DFT results

- RbBiIn2Br6 (R3): r²SCAN+rVV10 CBM effective mass 1.70 m0
- intermetallic CoCu8 (I4/mmm): EAM (force field) bulk elastic modulus 134 GPa
- intermetallic ErAu4 (I4/m): r2SCAN meta-GGA Re(ε) at 633 nm -5.7, imaginary part of the dielectric constant at a wavelength of 633 nm 22
- Co5Ni2Pt (Pmmn): r2SCAN meta-GGA m(Ni) 0.79 Bohr magnetons, m(Pt) 0.40 Bohr magnetons
- CsBr (cesium bromide), (10-10)-oriented slab, about 13 Å thick: GW (G0W0@r²SCAN) (remark: doubtful) calculated band gap Eg 6.37 eV
- Sr3Ni6Sb4P2 (Immm): r2SCAN meta-GGA unscreened Drude plasma energy 3.26 eV, smallest principal value of unscreened ħω_p 1.90 eV, lowest bulk plasmon energy 15.08 eV, plasmonic quality factor −ε1/ε2 at 633 nm 0.13, solar absorptance at zero transmittance 47 %, visible light transmittance of a 10 nm film 38 %
- intermetallic La4PdAu3 (Pmm2): r2SCAN meta-GGA DOS(EF) 0.81 per eV per atom
- C2/c GdNbO4(110) on F-43m CdTe(110): r²SCAN+rVV10 interface separation energy 0.448 J/m^2, shortest nearest-neighbour distance across the interface 2.31 Å, interface dipole Δ -1.20 eV
- intermetallic YRhIn2 (Cmcm): r2SCAN meta-GGA nearest-neighbour Rh–In distance 2.75 Å, nearest-neighbour Y–Rh distance 2.88 Å
- MgCdZn2Te4 (R3m), (11-20) surface, 8.8 Å film: r²SCAN+D3(BJ)-ATM surface electron affinity χ 3.36 eV
- intermetallic La3ZnAl2 (P-3m1): r2SCAN meta-GGA per-atom electron population of the occupied La(5d) states 2.4, occupied La 5d band center relative to the Fermi level -1.69 eV, per-atom electron population of the occupied La(4f) states 0.1, occupied La 4f band center relative to the Fermi level -0.89 eV, per-atom electron population of the occupied Zn(3d) states 10, occupied Zn 3d band center relative to the Fermi level -7.15 eV
- tantalum sulfide Ta6S (P-1), at 300 K: r2SCAN meta-GGA (remark: metallic, and in good metals electrons carry most of the heat; the lattice part leaves out scattering by electrons, so may be too high) κph ∥ a 7.2 W/(m K), lattice thermal conductivity κl in the b direction 7.2 W/(m K), lattice thermal conductivity along the c axis 6.5 W/(m K)
- yttrium copper phosphide YCuP (P-6m2): DFT (PBEsol) formation energy -1.10 eV/atom
- intermetallic Ca2MgPd4Ga3 (P-4m2): r2SCAN meta-GGA average QTAIM atomic volume of Ca 14.1 Å³, average QTAIM atomic volume of Mg 6.4 Å³, average QTAIM atomic volume of Pd 25.1 Å³, average QTAIM atomic volume of Ga 18.3 Å³
- TlAt (thallium astatide) (Fm-3m), (001) slab, 7.0 Å film: HISS (remark: doubtful: it includes the strain energy of another functional's geometry) surface energy per unit area 0.07 J/m^2
- magnesium iron fluoride MgFeF4 (Cmmm): r²SCAN+U electric field gradient Vzz at Mg 1.29 ×10²¹ V/m², ηQ(Mg) 0.76, magnitude of CQ(Mg) 6.23 MHz, Mg NQR frequency ν_NQR (highest line) 1.71 MHz, electric field gradient Vzz at Fe 19.4 ×10²¹ V/m², ηQ(Fe) 0.11